When VRh2Pt (Amm2) is calculated with r2SCAN, the mean Bader charge (V) is 1.34 e, the mean Bader charge (Rh) is -0.33 e and the mean Bader charge (Pt) is -0.68 e.

When Hf2MoB2 (P4/mbm) is calculated with r2SCAN, the states at Fermi level with spin-orbit coupling is 0.46 per eV per atom.

When ZrFeP (P-62m) is calculated with r2SCAN, the formation energy is -1.0 eV per atom.

When BeVF5 (C2/c) is calculated with r²SCAN+U, the volume is 12 Å³ per atom.

When Mg2CdZnS4 (I-42m) is calculated with r2SCAN, the lowest optical phonon at the zone centre (negative if imaginary) is 80.13 cm⁻¹, the mean lattice thermal conductivity at 300 K is 9.917 W/(m K), the lattice thermal conductivity across the c axis at 300 K is 10.91 W/(m K) and the mean lattice thermal conductivity at 300 K with a single isotope of each element is 10.23 W/(m K).

When AgZn2GaSe4 (Pm) (at 300 K) is calculated with r2SCAN, the frequency below which heat is carried in 100 nm grains (50%) is 54 cm-1 and the frequency below which heat is carried in 100 nm grains (90%) is 112 cm-1.

When RhRuSe4 (P21/c) is calculated with r2SCAN, the permittivity at 633 nm (ε1) is 20 and the permittivity at 633 nm (ε2) is 13.

We ran PBEsol on Sc2MoO6 (I-42m) and found that its elastic Debye temperature is 519.6 K.

When Lu2MgCrO6 (P-1) is calculated with r²SCAN+U, the energy above hull is 89 meV/atom and the density is 8.02 g/cm³.

We ran r²SCAN+rVV10 with HSE06 band edges on the Sn_In defect in InAlAs2 (R3m) (in the growth that favours it most) and found that its formation energy with Fermi level in mid gap is 0.10 eV.

We ran r²SCAN+SOC on NaLuP2S6 (P-1) and found that its valence spin splitting is 0.00 meV, its valence spin splitting coefficient α is 0.00 eV Å, its conduction spin splitting is 0.00 meV and its conduction spin splitting coefficient α is 0.00 eV Å.

We ran r²SCAN with HSE06 band edges on the V_F defect in Cd(HF)(AsF6)2 (P21/c) (site 4e at 0.35 0.72 0.16, in the growth that favours it most) (remark: From another starting structure this defect rearranged the whole cell, so a lower form exists, its energies are upper limits, and its levels may be wrong) and found that its formation energy with Fermi level at valence band top (charge +1) is -2.94 eV, its formation energy with Fermi level at valence band top (charge 0) is 1.43 eV and its formation energy with Fermi level at valence band top (charge -1) is 6.25 eV.

When N on Se's site in CsTmZnSe3 (Cmcm) (site 4c at 0 0.95 0.25) is calculated with DD-RSH-CAM (remark: further charges may be stable; 4f levels left out), the transition level above valence band (+3/0) is 0.22 eV, the transition level below conduction band (+3/0) is 3.44 eV, the transition level above valence band (0/-1) is 0.88 eV and the transition level below conduction band (0/-1) is 2.78 eV.

We ran r2SCAN on Ce2PmSmN4 (P2/m) and found that its nearest neighbours (Ce–N) is 2.51 Å, its nearest neighbours (Sm–N) is 2.55 Å and its nearest neighbours (Pm–N) is 2.56 Å.

When TaPd12In3 (P4/mmm) is calculated with r2SCAN, the field gradient Vzz (Ta) is -0.84 ×10²¹ V/m², the field gradient's asymmetry (Ta) is 0.00, the quadrupole coupling size (Ta) is 64.5 MHz and the highest NQR line (Ta) is 13.8 MHz.

We ran r²SCAN+D3(BJ)-ATM on Ba2Mg2SeS3 (Pmm2) (+2% uniaxial strain along [001]) and found that its static dielectric constant is 13.